Simulation summary

- AgCu3Au3 (space group I4mm): EAM (force field) conventional cell volume (14 atoms) 208.9 Å³
- Cu2CdPbS2Se2 (space group C2): DFT-PBEsol conventional cell volume 369.5 Å³, number of formula units Z 2
- orthorhombic MoCo (space group Pnma, no. 62): HISS conventional cell volume 99.27 Å³, number of atoms in the cell 8
- monoclinic CaMgNi3O8 (space group Cm, no. 8): SevenNet-0 (machine-learned potential) conventional cell volume (Z = 2) 281.5 Å³
- MgFe17Hg4Zn4 (space group P4/m): DFT-r2SCAN conventional cell volume 359.8 Å³, number of atoms in the cell 26, volume per atom 13.84 Å³
- tetragonal TaRu2Al (space group P4/mmm, no. 123): SevenNet-l3i5 (machine-learned potential) conventional cell volume (4 atoms) 60.94 Å³
- Ca2ZnGa (space group Amm2): DFT-r2SCAN conventional cell volume 205.8 Å³, number of formula units Z 2, volume per atom 25.73 Å³
- rhombohedral RbLaSeTe (space group R3m, no. 160): DFT (LDA) conventional cell volume (hexagonal axes, 12 atoms) 417.0 Å³
- cubic LiAg2Al (space group Fm-3m, no. 225): optB88-vdW conventional cell volume 253.2 Å³, number of atoms in the cell 16
- cubic NiAl7 (space group Fm-3m, no. 225): vdW-DF-C09 conventional cell volume 482.3 Å³, number of formula units Z 4, volume per atom 15.07 Å³
- trigonal InGaPSb (space group P3m1, no. 156): SevenNet-l3i5 (machine-learned potential) conventional cell volume 112.5 Å³, number of atoms in the cell 4
- monoclinic NaMnFeF7 (space group Cc, no. 9): r²SCAN+U conventional cell volume 560.4 Å³, number of formula units Z 4
- V11Co (space group Immm): DFT-PBEsol conventional cell volume (24 atoms) 302.4 Å³, volume per atom 12.60 Å³
- trigonal Zr2TiHfN4 (space group P3m1, no. 156): DFT-PBEsol conventional cell volume (8 atoms) 88.77 Å³
- monoclinic Os3H2C8O8S2 (space group C2/c, no. 15): r²SCAN+rVV10 conventional cell volume (Z = 4) 1400 Å³
- CaMoS4 (space group I41/a): DFT-r2SCAN conventional cell volume 581.5 Å³, number of formula units Z 4
- hexagonal strontium oxide (SrO) (space group P63/mmc, no. 194): rigid-ion Morse (force field) conventional cell volume (Z = 2) 83.94 Å³
- orthorhombic TiSi3O8 (space group Cmmm, no. 65): DFT-PBEsol conventional cell volume (24 atoms) 203.6 Å³, volume per atom 8.483 Å³
- WTaN2 (space group P3m1): DFT-PBEsol conventional cell volume (Z = 1) 48.89 Å³
- HfTiSe4 (space group P2/m): optB88-vdW conventional cell volume 142.8 Å³, number of atoms in the cell 6
- MnRh2Cu2 (space group P4/mmm): DFT-PBE conventional cell volume (10 atoms) 131.8 Å³
- half-Heusler MgCuBi: DFT-r2SCAN conventional cell volume 257.3 Å³, number of atoms in the cell 12
- rhombohedral K2PbSe2O8 (space group R-3m, no. 166): r²SCAN+rVV10 conventional cell volume (hexagonal axes, Z = 3) 580.0 Å³, volume per atom 14.87 Å³
- Ti4Ga2CN (space group P-3m1): DFT-r2SCAN conventional cell volume 106.1 Å³, number of formula units Z 1